When La2InAl3 (Fmmm) is calculated with r2SCAN, the average net Bader charge per La atom is 1.41 e, the average net Bader charge per In atom is -1.74 e and the average net Bader charge per Al atom is -0.36 e.
We ran r2SCAN on orthorhombic Ba2 Ca3 Zn2 (Cmmm, No. 65) and found that its average net Bader charge per Ba atom is 0.69 e, its average net Bader charge per Ca atom is 0.77 e and its average net Bader charge per Zn atom is -1.85 e.
When tetragonal Al7 Ca2 Zn1 (P4mm, No. 99) is calculated with r2SCAN, the average net Bader charge per Ca atom is 1.36 e and the average net Bader charge per Zn atom is -1.82 e.
When tetragonal ordered Zr0.5Ti2.5Zn2 (P4/mmm, No. 123) is calculated with r2SCAN, the average net Bader charge per Ti atom is 0.87 e and the average net Bader charge per Zn atom is -1.11 e.
We ran r2SCAN on Yb2Sn2O7 (Fd-3m) and found that its average net Bader charge per Yb atom is 2.19 e, its average net Bader charge per Sn atom is 2.58 e and its average net Bader charge per O atom is -1.36 e.
We ran r2SCAN on monoclinic Cl3 O10 Se2 Y5 (C2/m, No. 12) and found that its average net Bader charge per Y atom is 2.26 e, its average net Bader charge per Se atom is 2.14 e, its average net Bader charge per Cl atom is -0.78 e and its average net Bader charge per O atom is -1.32 e.
We ran r2SCAN+rVV10 on orthorhombic Ba1 Cu1 Sb1 Sn1 (Cmcm, No. 63) and found that its average net Bader charge per Ba atom is 1.25 e, its average net Bader charge per Cu atom is -0.33 e, its average net Bader charge per Sn atom is -0.21 e and its average net Bader charge per Sb atom is -0.70 e.
When tetragonal Rh3 Ti2 (I4/mmm, No. 139) is calculated with r2SCAN, the average net Bader charge per Ti atom is 1.51 e and the average net Bader charge per Rh atom is -1.01 e.
We ran r2SCAN on Zr6IrGa2 (P-62m) and found that its average net Bader charge per Zr atom is 0.99 e, its average net Bader charge per Ir atom is -2.59 e and its average net Bader charge per Ga atom is -1.68 e.
When monoclinic Cl6 Li1 Tl2 Y1 (P2_1/c, No. 14) is calculated with r2SCAN+rVV10, the average net Bader charge per Li atom is 0.92 e, the average net Bader charge per Tl atom is 0.78 e, the average net Bader charge per Y atom is 2.17 e and the average net Bader charge per Cl atom is -0.77 e.
When monoclinic C6H8Cl2N2Pd (P2/c, No. 13) is calculated with r2SCAN+rVV10, the average net Bader charge per N atom is -1.10 e, the average net Bader charge per H atom is 0.26 e, the average net Bader charge per Pd atom is 0.70 e, the average net Bader charge per C atom is 0.10 e and the average net Bader charge per Cl atom is -0.59 e.
When tetragonal Bi1 Sc5 Zn2 (I4/mcm, No. 140) is calculated with r2SCAN, the average net Bader charge per Sc atom is 1.30 e, the average net Bader charge per Zn atom is -2.05 e and the average net Bader charge per Bi atom is -2.10 e.